According to PET-MAD-S 1.6 (machine-learned potential), Cu3 Li1 Te4 Ti1 in P-43m, No. 215 has a volume of the unit cell of 226.1 Å³ and a number of atoms in the cell of 9.
According to r²SCAN, Ge1 O8 Si2 Sn1 in P3m1, No. 156 has a volume of the unit cell of 243.2 Å³ and a number of formula units Z of 1.
At the r²SCAN level, La3Ni2Si3 in Cmcm shows a volume of the unit cell (Z = 4) of 676.8 Å³.
At the r²SCAN level, As2 P1 S3 Y6 in C2/m, No. 12 shows a volume of the unit cell of 543.8 Å³ and a number of atoms in the cell of 24.
According to BLYP, Au1 Hf1 in P4/nmm, No. 129 has a volume of the unit cell (Z = 2) of 82.52 Å³ and a volume per atom of 20.63 Å³.
According to PET-OMat-S (machine-learned potential), Ge2 Mo1 Si4 W2 in Fmm2, No. 42 has a volume of the unit cell (Z = 4) of 511.9 Å³.
According to PET-MAD-S 1.6 (machine-learned potential), Li3 Sn1 Zn1 in R3m, No. 160 has a volume of the unit cell (hexagonal axes) of 250.3 Å³ and a number of atoms in the cell of 15.
According to vdW-DF-cx, Co2 Si1 Zn1 in Fm-3m, No. 225 has a volume of the unit cell of 175.4 Å³ and a number of formula units Z of 4.
According to MACE-MPA-0 (machine-learned potential), B1 Mg1 N3 Sr2 in P4/mmm, No. 123 has a volume of the unit cell of 112.8 Å³, a number of atoms in the cell of 7 and a volume per atom of 16.12 Å³.
According to r²SCAN+rVV10, I2 Mn2 Te1 in P-3m1, No. 164 has a volume of the unit cell of 148.8 Å³ and a number of atoms in the cell of 5.
At the r²SCAN level, Br4 La1 Tl1 in R-3m, No. 166 shows a volume of the unit cell (hexagonal axes) of 641.9 Å³, a number of formula units Z of 3 and a volume per atom of 35.66 Å³.
According to HSE06, Al1 Cl3 F6 in R-3, No. 148 has a volume of the unit cell (hexagonal axes, 30 atoms) of 647.7 Å³ and a volume per atom of 21.59 Å³.
At the r²SCAN level, Ba1 O9 Sn3 Sr2 in P4/mmm, No. 123 shows a volume of the unit cell (15 atoms) of 205.1 Å³ and a volume per atom of 13.68 Å³.
At the r²SCAN level, Co1 Fe4 O8 Zn1 in R3m, No. 160 shows a volume of the unit cell (hexagonal axes) of 441.8 Å³, a number of atoms in the cell of 42 and a volume per atom of 10.52 Å³.
According to PBEsol, RbTlSnF6 in P3m1 has a volume of the unit cell (9 atoms) of 150.6 Å³.
At the PET-MAD-S 1.6+D3(BJ) (machine-learned potential) level, zincblende indium(III) antimonide shows a volume of the unit cell (8 atoms) of 275.4 Å³.
At the r²SCAN+rVV10 level, Br4 Cs1 Hg1 K1 in P21/m, No. 11 shows a volume of the unit cell (Z = 2) of 517.0 Å³.
According to HSE06+D3(BJ), Nb1 Pt2 S6 Se2 Ta1 in Cm, No. 8 has a volume of the unit cell of 433.8 Å³ and a number of formula units Z of 2.
According to HSE06, CaO (calcia) in P42/mnm, No. 136 has a volume of the unit cell of 147.2 Å³ and a number of formula units Z of 4.
At the r²SCAN level, C3 Si3 Sn2 Ti2 in R3m, No. 160 shows a volume of the unit cell (hexagonal axes, 30 atoms) of 466.2 Å³.
According to r²SCAN+rVV10, Cd1 Cu2 Si1 Te4 in Pmn21, No. 31 has a volume of the unit cell of 440.8 Å³ and a number of atoms in the cell of 16.
At the PBEsol level, Al6 N1 P5 in C222, No. 21 shows a volume of the unit cell (Z = 2) of 444.8 Å³.
According to LDA, Zr3TiO8 in P-43m has a volume of the unit cell of 124.7 Å³ and a number of atoms in the cell of 12.
At the PBEsol level, Br2 Cl1 I3 Rb2 W1 in Cm, No. 8 shows a volume of the unit cell (Z = 2) of 619.9 Å³.